First-principles data

Crystal; Space group; Method; Result
Al2AuMo; P4/mmm, no. 123; r²SCAN; "4d-projected local density of states at the Fermi level per eV per molybdenum atom 0.64; 5d-projected local density of states at the Fermi level per eV per gold atom 0.041; 3p-projected local density of states at the Fermi level per eV per aluminum atom 0.12"
Cs2LiEuI6; Fm-3m; r2SCAN+rVV10; "5d-projected local density of states at the Fermi level per eV per europium atom 0.015; 4f-projected local density of states at the Fermi level per eV per europium atom 1.87; 5p-projected local density of states at the Fermi level per eV per iodine atom 0.77"
AgScLa2; Imm2, no. 44; r²SCAN; "5d-projected local density of states at the Fermi level per eV per lanthanum atom 1.25; 4f-projected local density of states at the Fermi level per eV per lanthanum atom 0.14; 3d-projected local density of states at the Fermi level per eV per scandium atom 1.34; 4d-projected local density of states at the Fermi level per eV per silver atom 0.092"
Hf3ZrPd2; P4mm; r²SCAN; "5d-projected local density of states at the Fermi level per eV per hafnium atom 0.59; 4d-projected local density of states at the Fermi level per eV per zirconium atom 0.66; 4d-projected local density of states at the Fermi level per eV per palladium atom 0.21"
AgZn3Al; Cm; r²SCAN; "4d-projected local density of states at the Fermi level per eV per silver atom 0.046; 3d-projected local density of states at the Fermi level per eV per zinc atom 0.009; 3p-projected local density of states at the Fermi level per eV per aluminum atom 0.32"
Sn3Pt4PdLa2; P-4m2, no. 115; r²SCAN; "5d-projected local density of states at the Fermi level per eV per lanthanum atom 0.73; 4f-projected local density of states at the Fermi level per eV per lanthanum atom 0.12; 4d-projected local density of states at the Fermi level per eV per palladium atom 0.35; 5d-projected local density of states at the Fermi level per eV per platinum atom 0.36; 5s-projected local density of states at the Fermi level per eV per tin atom 0.044; 5p-projected local density of states at the Fermi level per eV per tin atom 0.60"
La4GeSbSe2; P2/m, no. 10; r2SCAN+rVV10; "5d-projected local density of states at the Fermi level per eV per lanthanum atom 0.42; 4f-projected local density of states at the Fermi level per eV per lanthanum atom 0.065; 4s-projected local density of states at the Fermi level per eV per germanium atom 0.001; 4p-projected local density of states at the Fermi level per eV per germanium atom 0.12; 5s-projected local density of states at the Fermi level per eV per antimony atom 0.001; 5p-projected local density of states at the Fermi level per eV per antimony atom 0.074"
Ni4ScAs2; P42/mnm, no. 136; r²SCAN; "3d-projected local density of states at the Fermi level per eV per scandium atom 0.63; 3d-projected local density of states at the Fermi level per eV per nickel atom 0.72; 4s-projected local density of states at the Fermi level per eV per arsenic atom 0.019; 4p-projected local density of states at the Fermi level per eV per arsenic atom 0.32"
Ga4Sc3La2; P21/c, no. 14; r²SCAN; "5d-projected local density of states at the Fermi level per eV per lanthanum atom 0.59; 4f-projected local density of states at the Fermi level per eV per lanthanum atom 0.060; 3d-projected local density of states at the Fermi level per eV per scandium atom 0.67; 4s-projected local density of states at the Fermi level per eV per gallium atom 0.012; 4p-projected local density of states at the Fermi level per eV per gallium atom 0.44"
InNi2Nb2; P42/mnm, no. 136; r²SCAN; "4d-projected local density of states at the Fermi level per eV per niobium atom 0.84; 3d-projected local density of states at the Fermi level per eV per nickel atom 0.50; 5s-projected local density of states at the Fermi level per eV per indium atom 0.012; 5p-projected local density of states at the Fermi level per eV per indium atom 0.076"
MoFe2Pt5; Pbam; r²SCAN; "4d-projected local density of states at the Fermi level per eV per molybdenum atom 0.98; 3d-projected local density of states at the Fermi level per eV per iron atom 0.67; 5d-projected local density of states at the Fermi level per eV per platinum atom 0.41"
Ru4MnV3; R-3m, no. 166; r²SCAN; "3d-projected local density of states at the Fermi level per eV per vanadium atom 0.97; 3d-projected local density of states at the Fermi level per eV per manganese atom 0.18; 4d-projected local density of states at the Fermi level per eV per ruthenium atom 0.29"